Simulation summary

Zn on Ga's site in In2GaF5 (C2/c) (in the growth that favours it most) was studied in r²SCAN+rVV10 with HSE06 band edges (remark: further charges may be stable), where its defect formation energy at the valence band maximum (q = 0) equals 0.86 eV and its defect formation energy at the valence band maximum (q = -1) equals 1.90 eV. Ir2 Ru4 Ta1 W1 (C2/m, no. 12) was studied in PBEsol, where its density of electronic states g(E) within roughly 0.2 eV on either side of the Fermi level equals 0.794 states/eV per atom, its Voigt–Reuss–Hill shear modulus equals 184.7 GPa, its isotropic Young's modulus in the Voigt–Reuss–Hill (VRH) scheme equals 469.2 GPa, its Poisson's ratio from the Hill-averaged bulk and shear moduli equals 0.270, its longitudinal acoustic velocity (polycrystalline average) equals 5.902 km/s and its isotropic aggregate V_S equals 3.311 km/s. Within r2SCAN, Cu2 Zn5 (C2/c, no. 15) is found to have a color coordinate L* of 78, a CIELAB red-green coordinate a* of -4, a b* of -10 and a C*_ab of 11. Within r²SCAN with HSE06 band edges, the silicon self-interstitial in Ba1 O9 Si4 (P321, no. 150) (optimal growth conditions for forming the defect) is found to have a defect formation energy at the valence band maximum (q = -2) of 16.51 eV. Within r²SCAN+rVV10, S6 Sc2 Sn1 Tl2 (C2/m, no. 12) is found to have a m_e* (4° from [100]) of 0.46 mₑ, a m_e* along b of 0.47 mₑ and an electron m* at 4° relative to the a–b plane normal of 2.8 mₑ. Within HISS, Sc4FeCo (I422) is found to have a theoretical VBM–CBM gap of 0.0 eV. Within HSE06 with spin–orbit coupling, Cu2ZnSnS4 (Pmn21) is found to have a thermoelectric power of the undoped crystal at 900 K of -447 μV/K. Heusler Ru₂CrGe was studied in r2SCAN, where its shear modulus equals 149 GPa, its elastic modulus (E) equals 372 GPa, its Poisson coefficient equals 0.25, its theoretical density equals 10.2 g/cm³, its bulk modulus equals 252 GPa and its Ranganathan–Ostoja-Starzewski anisotropy index equals 0.04. CaRh2Ga2 (P4/mbm) was studied in r2SCAN, where its average Bader volume of Ca equals 12.4 Å^3, its average Bader volume of Rh equals 20.4 Å^3 and its average Bader volume of Ga equals 13.5 Å^3. Within r²SCAN+rVV10, Ac1 Pu2 Rb3 Te6 (C2/m, no. 12) is found to have a rubidium 4p occupation number per atom of 6.0, an occupied Rb 4p band center relative to the valence band maximum of -11.45 eV, an actinium 6d occupation number per atom of 1.8, an actinium 5f occupation number per atom of 0.4, an occupied Ac 5f band center relative to the valence band maximum of -2.75 eV and a plutonium 6d occupation number per atom of 2.0. TaCu5Zn4 (P4/mmm) was studied in r2SCAN, where its reflectivity at 450 nm equals 38 %, its reflectivity at 550 nm equals 57 %, its reflectivity at 633 nm equals 79 % and its reflectivity at 650 nm equals 81 %. Within PBEsol+DMFT, manganese substituting for chromium (next to 5 Cr and 7 Rh) in Cr3 Rh4 (C2/m, no. 12) (dopant: Mn, 16.7%) is found to have a max. long-lived d moment (PM state) of 2.032 μ_B and a largest instantaneous d-shell magnetic moment of 2.805 μ_B. Ac1 Lu1 Se2 (R3̄m, no. 166) was studied in r²SCAN+rVV10, where its atomic volume equals 26 Å^3/atom. Within r2SCAN, Ge1 N2 Zn1 (P6₃/mmc, no. 194) (remark: doubtful: the cell is unstable against strain in DFT) is found to have an elastic stiffness c11 of 116.1 GPa, an elastic stiffness c12 of 61.20 GPa, an elastic stiffness c13 of 64.00 GPa, an elastic stiffness c33 of 362.9 GPa and an elastic stiffness c44 of -48.98 GPa. LaCo2Zn (Pmma) was studied in r2SCAN, where its local magnetic moment on La equals -0.10 μ_B. orthorhombic Pb₂Sb₂O₇ (Ima2, no. 46) was studied in r2SCAN, where its u_rms(Pb) along a at 298 K equals 0.103 Å, its root mean square displacement (RMSD) of Pb along the crystallographic b axis at 298 K equals 0.107 Å, its root mean square atomic displacement (Pb, ∥ c, 298 K) equals 0.092 Å, its u_rms(Sb) along a at 298 K equals 0.058 Å, its root mean square displacement (RMSD) of Sb along the crystallographic b axis at 298 K equals 0.062 Å and its root mean square atomic displacement (Sb, ∥ c, 298 K) equals 0.056 Å.